{"compound": "Nb2Ir2InSb", "space_group": "I-42d", "method": "r2SCAN shifted to the HSE06 gap", "zero-frequency electronic refractive index": 4.27, "optical permittivity ε_opt": 18.2, "index of refraction at 589 nm": 5.85, "birefringence Δn at long wavelengths": 0.023, "birefringence value (Δn) at λ = 589 nm": 0.257, "threshold energy for direct absorption of 1 per micrometer [eV]": 1.40}
{"compound": "Cs2IrTe3O12", "space_group": "C2/m", "method": "DFT-r2SCAN", "Ir local moment [μ_B]": 0.46}
{"compound": "Ir2HfGa", "space_group": "Fm-3m", "method": "DFT-PBEsol", "formation energy [eV per atom]": -0.67}
{"compound": "Si2Se", "space_group": "Cmcm", "method": "DFT-r2SCAN", "volumetric mass density [g/cm3]": 3.17, "energy above the convex hull of competing phases [meV atom⁻¹]": 58, "E_coh [eV per atom]": 4.16}